{"compound": "Y2RhSi2", "space_group": "C2/m", "system": "dilute Sb solute", "method": "r2SCAN", "remark": "it replaces Si", "solution enthalpy at the solid solubility limit [eV]": 0.87, "volume difference relative to the pure host [Å³ per solute atom]": 9.0}
{"compound": "BaSi7P10", "space_group": "P1", "system": "K on Ba's site", "method": "r²SCAN with HSE06 band edges", "remark": "further charges may be stable", "ε(−1/0) − Ev [eV]": 0.36, "Ec − ε(−1/0) [eV]": 1.02}
{"compound": "La5Zn4Ga", "space_group": "P4/mmm", "method": "r2SCAN", "formation enthalpy [eV/atom]": -0.4}
{"compound": "WMoTe2Se2", "space_group": "P-6m2", "system": "Te vacancy, in the growth that favours it most", "method": "r²SCAN+rVV10 with HSE06 band edges", "remark": "further charges may be stable", "E_f(q = 0, EF = E_VBM) [eV]": 1.88, "E_f(q = -1, EF = E_VBM) [eV]": 3.04}